[r²SCAN] NbWB3 (space group No. 63): bulk modulus = 323 GPa
[r²SCAN] Sr4MgTi3O12 (space group No. 229): mean Bader basin volume (Sr) = 15.8 Å³, mean Bader basin volume (Mg) = 4.3 Å³, mean Bader basin volume (Ti) = 6.6 Å³, mean Bader basin volume (O) = 13.0 Å³
[r²SCAN] Mn6Sn2CN (space group P4/mmm): density = 7.10 g/cm³, energy above competing phases = -17 meV/atom, cohesive energy = 4.06 eV/atom, states at Fermi level = 0.33 per eV per atom
[r²SCAN + spin-orbit coupling] Fe4Pd3Pt2 (space group No. 12): magnetic anisotropy constant = 3.43 MJ/m³, magnetic anisotropy energy = 0.67 meV per magnetic atom, magnetic anisotropy field = 6.4 T, magnetic hardness parameter = 1.55, bound on the energy product = 358 kJ/m³, spin magnetisation = 1.34 T
[r²SCAN+rVV10] Fe(110) on top of TaSi2(0001): work of separation = 5.08 J/m², shortest distance across = 2.36 Å, contact potential = 0.64 eV
[r²SCAN] Ti2MoC2Si (space group No. 156), neutral missing Si atom (12-fold site), simulation box of 48 atoms: density of states within about 0.4 eV of the Fermi level = 0.421 states/eV per atom
[v2-sregTM] Ca4HfPtO8 (space group No. 10), -4.5% isotropic strain within the (010) plane: reflectance at 589 nm = 16.78 %, refractive index at 589 nm = 2.388, extinction coefficient at 589 nm = 0.016, refractive index at 193 nm = 2.303, extinction coefficient at 193 nm = 0.994
[HSE12] YZrB4 (space group No. 191): lowest optical phonon at the zone centre (negative if imaginary) = 201.2 cm⁻¹
[r²SCAN] ZrGa2Al (space group I-4m2): mean Bader basin volume (Zr) = 15.3 Å³, mean Bader basin volume (Ga) = 19.6 Å³, mean Bader basin volume (Al) = 14.6 Å³
[r²SCAN] Al2BP3 (space group P3m1), +2% uniaxial strain along [0001]: lowest optical phonon at the zone centre (negative if imaginary) = 104.4 cm⁻¹, mean lattice thermal conductivity at 300 K = 32.26 W/(m K), lattice thermal conductivity across the c axis at 300 K = 30.61 W/(m K), lattice thermal conductivity along the c axis at 300 K = 35.56 W/(m K), mean lattice thermal conductivity at 300 K with a single isotope of each element = 32.40 W/(m K)
[r²SCAN] PbBiO(PO4) (space group No. 2): elastic constant (C11) = 58.8 GPa, elastic constant (C12) = 28.4 GPa, elastic constant (C13) = 30.5 GPa, elastic constant (C22) = 98.4 GPa, elastic constant (C23) = 14.9 GPa, elastic constant (C33) = 128 GPa
[r²SCAN+U] Cs3Rb3ZnCoO5 (space group No. 8): nearest neighbours (Co–O) = 1.83 Å, nearest neighbours (Zn–O) = 1.88 Å, nearest neighbours (Cs–O) = 2.80 Å, nearest neighbours (Rb–O) = 2.85 Å